First-principles data

We ran DFT-PBE on hexagonal MoB2 (P6_3/mmc, No. 194) and found that its unit cell volume (Z = 4) is 110.2 Å³ and its volume per atom is 9.181 Å³.

When monoclinic RhGe13Si17P (Pm, No. 6) is calculated with DFT-r2SCAN, the unit-cell volume is 669.1 Å³ and the number of formula units Z is 1.

When triclinic ScO2 (P-1, No. 2) is calculated with DFT-HSE06, the cell volume V (Z = 3) is 99.11 Å³ and the volume per atom is 11.01 Å³.

We ran DFT-r2SCAN on orthorhombic CrAsTe (Pca2_1, No. 29) and found that its unit cell volume (Z = 4) is 262.0 Å³.